Simulation summary

Task: estimate the PET-OMat-S (machine-learned potential) result for triclinic LiF2 [P-1, triclinic].
Answer: volume of the unit cell (6 atoms) 69.49 Å³

Task: estimate the HSE06 result for monoclinic HgCd5S3Te3 [Cm, monoclinic].
Answer: volume of the unit cell (24 atoms) 723.8 Å³ and volume per atom 30.16 Å³

Task: estimate the PBEsol+D3(BJ) result for CsPbSb [P63mc].
Answer: volume of the unit cell (Z = 2) 236.2 Å³

Q: What does PBEsol+D3(BJ) give for RbSnAs [R3m]?
A: The volume of the unit cell (hexagonal axes, Z = 3) is 281.1 Å³ and the volume per atom is 31.23 Å³.

Q: What does HSE06 give for trigonal Al3CuLu2 [P3m1, trigonal]?
A: The volume of the unit cell (Z = 1) is 118.2 Å³.

Q: What does r2SCAN give for orthorhombic Ga2RuTh [Cmcm, orthorhombic]?
A: The volume of the unit cell (Z = 4) is 310.4 Å³ and the volume per atom is 19.40 Å³.

Task: estimate the r²SCAN+D3(BJ) result for tetragonal CaSbSe2F [P4/nmm, tetragonal].
Answer: volume of the unit cell (10 atoms) 222.7 Å³

Q: What does PBEsol give for In3GaP3Sb [Cm]?
A: The volume of the unit cell is 416.3 Å³ and the number of atoms in the cell is 16.

Q: What does PBEsol give for orthorhombic Sn3Pb4S7 [Imm2, orthorhombic]?
A: The volume of the unit cell (28 atoms) is 694.6 Å³ and the volume per atom is 24.81 Å³.

Task: estimate the r2SCAN result for tetragonal Bi2PtLi5 [P-4m2, tetragonal].
Answer: volume of the unit cell 144.4 Å³ and number of formula units Z 1

Task: estimate the PBE+D3(BJ) result for orthorhombic AlB3P4 [Imm2, orthorhombic].
Answer: volume of the unit cell (Z = 2) 268.5 Å³

Q: What does HSE06 give for orthorhombic InAl5Rh2Y6Ge4 [Amm2, orthorhombic]?
A: The volume of the unit cell is 717.0 Å³, the number of formula units Z is 2 and the volume per atom is 19.92 Å³.

Q: What does MS2 give for tetragonal Ga2CuTa [P4/mmm, tetragonal]?
A: The volume of the unit cell is 57.07 Å³ and the number of formula units Z is 1.

Task: estimate the HISS result for orthorhombic W5Ta [Cmmm, orthorhombic].
Answer: volume of the unit cell 192.2 Å³ and number of formula units Z 2

Q: What does r2SCAN give for Sr2AcNbO6 [P21/c]?
A: The volume of the unit cell (20 atoms) is 311.2 Å³.

Task: estimate the r2SCAN result for HT-CoLiO2.
Answer: volume of the unit cell (hexagonal axes, 12 atoms) 95.28 Å³

Task: estimate the LDA result for orthorhombic Cd4S3Se [Pmmm, orthorhombic].
Answer: volume of the unit cell 158.4 Å³ and number of atoms in the cell 8

Q: What does PET-OMAD-S (machine-learned potential) give for cubic Ga4PN3 [P-43m, cubic]?
A: The volume of the unit cell (Z = 1) is 106.7 Å³.

Task: estimate the LDA result for tetragonal GaIr2B2 [I4/mmm, tetragonal].
Answer: volume of the unit cell 112.2 Å³ and number of formula units Z 2

Task: estimate the PET-OMat-S (machine-learned potential) result for cubic RhMn [Pm-3m, cubic].
Answer: volume of the unit cell 27.80 Å³ and number of formula units Z 1

Q: What does LDA give for monoclinic In3S4 [C2/m, monoclinic]?
A: The volume of the unit cell (14 atoms) is 309.8 Å³ and the volume per atom is 22.13 Å³.

Q: What does r2SCAN give for tetragonal Bi2MgO6 [P-421m, tetragonal]?
A: The volume of the unit cell is 235.9 Å³ and the number of atoms in the cell is 18.

Task: estimate the HSE06 result for orthorhombic ScFeMnO4 [Imma, orthorhombic].
Answer: volume of the unit cell 325.1 Å³ and number of atoms in the cell 28

Task: estimate the PBE+U result for macedonite (TiPbO3) (remark: doubtful: it relaxed to a cell whose proportions differ from the given one's by over 8%).
Answer: volume of the unit cell (5 atoms) 70.33 Å³